{"compound": "montroydite (HgO)", "space_group": "Pnma", "system": "(011) surface, ending in O over 2 Hg, from the bulk band edges", "method": "r2SCAN+rVV10", "surface ionization energy [eV]": 6.53}
{"compound": "ordered Hg0.5Zn0.5S", "space_group": "Cm", "system": "(010) surface, 3.9 Å film", "method": "HISS", "surface ionization energy [eV]": 6.72}
{"compound": "CoMnV4O12", "space_group": "P1", "system": "(011) surface, ending in 4 O over 2 V and 2 O, from the bulk band edges", "method": "HSE06", "surface ionization energy [eV]": 8.54}
{"compound": "Li2O", "space_group": "P42/mnm", "system": "(110) surface, 9.1 Å film", "method": "LDA", "surface ionization energy [eV]": 3.52}